crystal, space group, system, method, remark, result
HfLa2CaP4, #10, -, r2SCAN, "metallic, and in good metals electrons carry most of the heat", K/μ 1.58; vl 5.34 km/s; transverse acoustic velocity 3.13 km/s; average speed of sound 3.47 km/s; TD 358 K; theoretical minimum κL 0.77 W/mK
CuYCaSe3, #63, -, PBEsol, -, calculated bandgap energy 0.9 eV
Ta2ZnO6, #150, -, r2SCAN, signs depend on the cell's orientation, piezoelectric modulus e11 0.17 C m⁻²; piezoelectric modulus e14 0.67 C m⁻²
PuB2, #191, -, r2SCAN, -, B-site Vzz 0.55 ×10²¹ V/m²; B quadrupolar asymmetry parameter ηQ 0.34; absolute value of the nuclear quadrupole coupling constant of boron 0.539 MHz; highest B NQR frequency 0.275 MHz
Zr4Hf3ScN8, #166, -, r2SCAN, -, cell volume per atom 12 Å³ per atom
Au2CaGeS4, #23, -, HSE06, -, calculated direct band gap 2.17 eV; calculated band-gap energy (incl. SOC) 1.63 eV; calculated lowest direct energy gap with spin–orbit effects 2.09 eV
InGa4PBi4, R3m, on the lattice of InGa4PSb4, r2SCAN, -, lowest optical phonon frequency at Γ (imaginary shown as negative) 15.56 1/cm
Sc4SiTe3, #13, -, r2SCAN, -, elastic stiffness constant C11 121 GPa; elastic stiffness constant C12 36.0 GPa; elastic stiffness constant C13 47.4 GPa; elastic stiffness constant C22 116 GPa; elastic stiffness constant C23 43.1 GPa; elastic stiffness constant C33 110 GPa
AmIF, #129, -, r2SCAN+rVV10, -, electron DOS effective mass 0.80 m₀; Nc at 300 K 1.8e+19 cm⁻³; ΔE to next CB (same spin) 0.05 eV; hole effective mass mh* 46 m₀; effective hole mass for density of states calculations 46 m₀; effective valence band density of states (300 K) 7.8e+21 cm⁻³
NpY2O6, #71, -, r2SCAN, -, electron m* (∥ b) 3.5 m₀; me*[100] 5.0 m₀; electron effective mass along the c axis 10 m₀
RuTa3, #225, cell parameters taken from Ta3Nb, HSEsol, -, D(E) averaged from about 0.2 eV below to about 0.2 eV above EF 0.630 states/eV per atom; Fermi velocity averaged over the Fermi surface 4.655 10⁵ m/s
BiVO5, #15, -, PET-OMAD-S (machine-learned potential), -, lowest optical phonon frequency at Γ (imaginary shown as negative) 40.23 1/cm
Fm-3m Rb2S(111) on Fm-3m Rb2Te(111), -, -, r2SCAN+rVV10, -, work per unit area to separate the interface into two free surfaces 0.199 J/m2; minimum interfacial distance 3.35 angstrom; interface dipole (ID) -0.561 eV
orpiment (As2S3), -, "Va_S, 4e (0.39, 0.62, 0.9)", HSE06, further charges may be stable, ε(0/+2) − Ev 0.52 eV; Ec − ε(0/+2) 2.20 eV; ε(-2/0) − Ev 2.30 eV; Ec − ε(-2/0) 0.43 eV
Zn2Au2LaIn, #12, -, HSE06, -, Debye temperature from elastic constants 202.7 K
TiO2, Pnma, holes, HSE06 + spin-orbit coupling, -, Seebeck coefficient α for a doping density of 1e+18/cm³ at 900 K 853 μV K⁻¹; Seebeck coefficient α for a doping density of 1e+19/cm³ at 900 K 655 μV K⁻¹; Seebeck coefficient α for a doping density of 1e+20/cm³ at 900 K 457 μV K⁻¹; Seebeck coefficient α for a doping density of 1e+21/cm³ at 900 K 260 μV K⁻¹